Calculated properties

compound; symmetry; theory; result
SrRuSbO6; P312; DFT (r2SCAN); "field gradient Vzz (O) 6.62 ×10²¹ V/m²; field gradient's asymmetry (O) 0.96; quadrupole coupling size (O) 4.10 MHz; highest NQR line (O) 1.09 MHz"
PdAsS; Pmn2₁, orthorhombic; DFT (r2SCAN); "field gradient Vzz (As) 14.2 ×10²¹ V/m²; field gradient's asymmetry (As) 0.41; quadrupole coupling size (As) 106 MHz; highest NQR line (As) 54.7 MHz; field gradient Vzz (S) 8.41 ×10²¹ V/m²; field gradient's asymmetry (S) 0.87"
LaAcCr₂O₈; I4̄m2, tetragonal; r2SCAN+U; "field gradient Vzz (La) -2.24 ×10²¹ V/m²; field gradient's asymmetry (La) 0.00; quadrupole coupling size (La) 11.2 MHz; highest NQR line (La) 2.39 MHz; field gradient Vzz (Ac) -1.03 ×10²¹ V/m²; field gradient's asymmetry (Ac) 0.00"
Sc₃InO₂; Pmmn, orthorhombic; DFT (r2SCAN); "field gradient Vzz (In) 10.5 ×10²¹ V/m²; field gradient's asymmetry (In) 0.44; quadrupole coupling size (In) 195 MHz; highest NQR line (In) 32.1 MHz; field gradient Vzz (O) -1.04 ×10²¹ V/m²; field gradient's asymmetry (O) 0.03"
RbLi₂Mg₂F₇; I4/mmm, tetragonal; DFT (r2SCAN); "field gradient Vzz (Rb) -1.67 ×10²¹ V/m²; field gradient's asymmetry (Rb) 0.00; quadrupole coupling size (Rb) 5.38 MHz; highest NQR line (Rb) 2.69 MHz; field gradient Vzz (Li) 0.028 ×10²¹ V/m²; field gradient's asymmetry (Li) 0.00"
VRhSi; Pnma; DFT (r2SCAN); "field gradient Vzz (Si) 2.15 ×10²¹ V/m²; field gradient's asymmetry (Si) 0.06"
La₈IrCu₂; C2/m, monoclinic; DFT (r2SCAN); "field gradient Vzz (Cu) -2.25 ×10²¹ V/m²; field gradient's asymmetry (Cu) 0.55; quadrupole coupling size (Cu) 12.0 MHz; highest NQR line (Cu) 6.27 MHz"
CaY₂Mg₉; R3̄m, rhombohedral; DFT (r2SCAN); "field gradient Vzz (Ca) 0.24 ×10²¹ V/m²; field gradient's asymmetry (Ca) 0.00; quadrupole coupling size (Ca) 0.235 MHz; highest NQR line (Ca) 0.050 MHz; field gradient Vzz (Y) 1.93 ×10²¹ V/m²; field gradient's asymmetry (Y) 0.00"
VMo₂B₄; Immm, orthorhombic; DFT (r2SCAN); "field gradient Vzz (V) 1.61 ×10²¹ V/m²; field gradient's asymmetry (V) 0.68; quadrupole coupling size (V) 2.03 MHz; highest NQR line (V) 0.413 MHz; field gradient Vzz (Mo) -2.97 ×10²¹ V/m²; field gradient's asymmetry (Mo) 0.04"
Y4PtAsTe2; P2/m; r2SCAN+rVV10; "field gradient Vzz (As) 0.99 ×10²¹ V/m²; field gradient's asymmetry (As) 0.04; quadrupole coupling size (As) 7.42 MHz; highest NQR line (As) 3.71 MHz"
Cs₂MgZnCl₆; R3̄m, rhombohedral; r2SCAN+rVV10; "field gradient Vzz (Zn) -0.028 ×10²¹ V/m²; field gradient's asymmetry (Zn) 0.00; quadrupole coupling size (Zn) 0.084 MHz; highest NQR line (Zn) 0.025 MHz"
CsZnVP₆O₁₈; P1, triclinic; r2SCAN+U; "field gradient Vzz (Cs) 10.2 ×10²¹ V/m²; field gradient's asymmetry (Cs) 0.79; quadrupole coupling size (Cs) 0.846 MHz; highest NQR line (Cs) 0.169 MHz; field gradient Vzz (Zn) -1.30 ×10²¹ V/m²; field gradient's asymmetry (Zn) 0.54"
Sc2Rh3Si; R-3m; DFT (r2SCAN); "field gradient Vzz (Sc) 0.95 ×10²¹ V/m²; field gradient's asymmetry (Sc) 0.00; quadrupole coupling size (Sc) 5.05 MHz; highest NQR line (Sc) 1.08 MHz; field gradient Vzz (Rh) 11.0 ×10²¹ V/m²; field gradient's asymmetry (Rh) 0.91"
Ca₂LaInTe₄; P2/m, monoclinic; r2SCAN+rVV10; "field gradient Vzz (La) -4.80 ×10²¹ V/m²; field gradient's asymmetry (La) 0.03; quadrupole coupling size (La) 23.9 MHz; highest NQR line (La) 5.12 MHz; field gradient Vzz (In) 0.57 ×10²¹ V/m²; field gradient's asymmetry (In) 0.20"
V₂RhIr₅; Amm2, orthorhombic; DFT (r2SCAN); "field gradient Vzz (Rh) -2.98 ×10²¹ V/m²; field gradient's asymmetry (Rh) 0.45"
NdFe₄Al₈; I4/mmm, tetragonal; DFT (r2SCAN); "field gradient Vzz (Fe) -2.54 ×10²¹ V/m²; field gradient's asymmetry (Fe) 0.27"
La₄NbN₅; I4, tetragonal; DFT (r2SCAN); "field gradient Vzz (La) -11.3 ×10²¹ V/m²; field gradient's asymmetry (La) 0.75; quadrupole coupling size (La) 56.2 MHz; highest NQR line (La) 11.3 MHz; field gradient Vzz (Nb) 14.7 ×10²¹ V/m²; field gradient's asymmetry (Nb) 0.00"
HfCo₅P₂; Immm, orthorhombic; DFT (r2SCAN); "field gradient Vzz (Hf) 15.5 ×10²¹ V/m²; field gradient's asymmetry (Hf) 0.05; quadrupole coupling size (Hf) 1263 MHz; highest NQR line (Hf) 271 MHz; field gradient Vzz (P) 2.91 ×10²¹ V/m²; field gradient's asymmetry (P) 0.81"
AgZnFeF6; P-31c; r2SCAN+U; "field gradient Vzz (Ag) -0.35 ×10²¹ V/m²; field gradient's asymmetry (Ag) 0.09; field gradient Vzz (Zn) 1.64 ×10²¹ V/m²; field gradient's asymmetry (Zn) 0.00; quadrupole coupling size (Zn) 4.85 MHz; highest NQR line (Zn) 1.45 MHz"
Ca₄P; Pm3̄m, cubic; r2SCAN+rVV10; field gradient Vzz (P) 0.00 ×10²¹ V/m²
Cu2Sb-type dimanganese antimonide; -; DFT (r2SCAN); "field gradient Vzz (Sb) -1.38 ×10²¹ V/m²; field gradient's asymmetry (Sb) 0.00; quadrupole coupling size (Sb) 18.1 MHz; highest NQR line (Sb) 5.44 MHz"
Y₄Pd₁₅Bi; P4/mmm, tetragonal; DFT (r2SCAN); "field gradient Vzz (Bi) 3.30 ×10²¹ V/m²; field gradient's asymmetry (Bi) 0.00; quadrupole coupling size (Bi) 33.7 MHz; highest NQR line (Bi) 5.61 MHz"
KNaBeH₄; P6₃, hexagonal; DFT (r2SCAN); "field gradient Vzz (K) -1.69 ×10²¹ V/m²; field gradient's asymmetry (K) 0.00; quadrupole coupling size (K) 2.47 MHz; highest NQR line (K) 1.23 MHz; field gradient Vzz (Na) 0.99 ×10²¹ V/m²; field gradient's asymmetry (Na) 0.00"
Zr₅Ru₆Al; Immm, orthorhombic; DFT (r2SCAN); "field gradient Vzz (Al) -0.11 ×10²¹ V/m²; field gradient's asymmetry (Al) 0.26; quadrupole coupling size (Al) 0.377 MHz; highest NQR line (Al) 0.112 MHz"
TaTe₃; Cmcm, orthorhombic; r2SCAN+rVV10; "field gradient Vzz (Ta) -3.59 ×10²¹ V/m²; field gradient's asymmetry (Ta) 0.18; quadrupole coupling size (Ta) 275 MHz; highest NQR line (Ta) 58.8 MHz"
CsBiGeS₄; P2₁/c, monoclinic; r2SCAN+rVV10; "field gradient Vzz (Cs) 5.79 ×10²¹ V/m²; field gradient's asymmetry (Cs) 0.12; quadrupole coupling size (Cs) 0.480 MHz; highest NQR line (Cs) 0.103 MHz; field gradient Vzz (Bi) 10.2 ×10²¹ V/m²; field gradient's asymmetry (Bi) 0.49"
BaP₁₀; Cmc2₁, orthorhombic; DFT (r2SCAN); "field gradient Vzz (Ba) 4.35 ×10²¹ V/m²; field gradient's asymmetry (Ba) 0.31; quadrupole coupling size (Ba) 24.8 MHz; highest NQR line (Ba) 12.6 MHz"
Mo₂FeNi₆; C2/m, monoclinic; DFT (r2SCAN); "field gradient Vzz (Mo) 1.95 ×10²¹ V/m²; field gradient's asymmetry (Mo) 0.50; quadrupole coupling size (Mo) 1.04 MHz; highest NQR line (Mo) 0.297 MHz; field gradient Vzz (Fe) 1.25 ×10²¹ V/m²; field gradient's asymmetry (Fe) 0.06"
Li₄TiIrO₆; C2, monoclinic; DFT (r2SCAN); "field gradient Vzz (Ti) 2.04 ×10²¹ V/m²; field gradient's asymmetry (Ti) 0.37; quadrupole coupling size (Ti) 12.2 MHz; highest NQR line (Ti) 2.57 MHz"
Pd₃Au₄In; Immm, orthorhombic; DFT (r2SCAN); "field gradient Vzz (In) 3.81 ×10²¹ V/m²; field gradient's asymmetry (In) 0.42; quadrupole coupling size (In) 71.0 MHz; highest NQR line (In) 11.7 MHz"
Sr3Al3TaSi2O14; P321; DFT (r2SCAN); "field gradient Vzz (Sr) 3.77 ×10²¹ V/m²; field gradient's asymmetry (Sr) 0.10; quadrupole coupling size (Sr) 27.8 MHz; highest NQR line (Sr) 4.62 MHz; field gradient Vzz (Al) -2.23 ×10²¹ V/m²; field gradient's asymmetry (Al) 0.04"
PbGa2O4; Ama2; DFT (r2SCAN); "field gradient Vzz (Pb) -32.8 ×10²¹ V/m²; field gradient's asymmetry (Pb) 0.04; field gradient Vzz (Ga) 3.02 ×10²¹ V/m²; field gradient's asymmetry (Ga) 0.64; quadrupole coupling size (Ga) 12.5 MHz; highest NQR line (Ga) 6.65 MHz"